DFT results

Calculations on rhombohedral Ba2RbO6At (No. 148) with r2SCAN yield an energy of formation of -1.79 eV/atom.
With r2SCAN, we obtain for hexagonal Bi2GaZr3Hf3 (No. 189) an energy of formation of -0.39 eV/atom.
Calculations on orthorhombic RhScSrS4 (No. 62) with r2SCAN yield an energy of formation of -1.69 eV/atom.
With r²SCAN+rVV10, we obtain for trigonal AgHoSeS (No. 156) an energy of formation of -1.48 eV/atom.
With r2SCAN, we obtain for rhombohedral ReRaF6 (No. 166) an energy of formation of -3.10 eV/atom.
With r2SCAN, we obtain for triclinic Np2NaF8 (No. 2) an energy of formation of -3.90 eV/atom.
Calculations on hexagonal FeB4 (No. 194) with r2SCAN yield an energy of formation of -0.05 eV/atom.
With PBEsol, we obtain for orthorhombic TiTaSi (No. 63) an energy of formation of -0.55 eV/atom.
Calculations on RaCuFeF7 (C2) with r²SCAN+U yield an energy of formation of -2.90 eV/atom.
With r²SCAN+rVV10, we obtain for Y3Sb2Te3 (I4/mmm) an energy of formation of -1.41 eV/atom.
With HSE06, we obtain for cubic Zn2Mg6N (No. 225) an energy of formation of -0.20 eV/atom.
Calculations on triclinic TaTeO5 (No. 1) with r2SCAN yield an energy of formation of -1.98 eV/atom.